Calculated properties

NaMn3Cl8 (space group C2/m); r²SCANh (remark: the magnetic order is undecided); total magnetic moment per formula unit 0.00 μB
CoIn2Ni2 (space group I4mm); HSE06 (remark: another spin order may be lower); magnetic moment 1.96 μB/formula unit
SrNiPt3S5O3 (space group Cm); HSE06 (remark: another spin order may be lower); total magnetic moment 2.00 μB/formula unit
KMnTe2 (space group I-4m2); r²SCANh; magnetic moment 4.0 μB per formula unit
Mn4Si3Sb5 (space group P-4m2); PBE (remark: another spin order may be lower); net magnetisation per formula unit 8.92 μB
TlAgI4 (space group C2); PBE; magnetic moment 0.00 μB/formula unit
Mg2TaN3 (space group Cmc2_1); PBE0; magnetic moment 0.00 μB per formula unit
CoAu2Cu (space group C2/m); LDA (remark: another spin order may be lower); total magnetization 1.62 μB per formula unit
SeO2 (space group Pna21); r²SCAN+rVV10; net moment 0.00 μB/formula unit
Zn2Sn3O8 (space group P4_332); HSE06; net moment per formula unit 0.00 μB
Bi2C40(CO3)3 (space group R3); r²SCAN+rVV10; total spin moment per formula unit 0.00 μB
TaNbSb2 (space group C2/m); r²SCAN+rVV10; total spin moment per formula unit 0.00 μB
MoCo5 (space group Cmmm); PBEsol+SOC (remark: another spin order may be lower); magnetic moment per formula unit 4.03 μB
Ac4SbSi2O8Cl (space group P2_1/m); r²SCAN+rVV10; total magnetic moment per formula unit 0.00 μB
TaSiSb (space group P4/nmm); r2SCAN; magnetic moment per formula unit 0.00 μB
Co2NiPd (space group Pmm2); TPSS (remark: another spin order may be lower); magnetic moment per formula unit 4.51 μB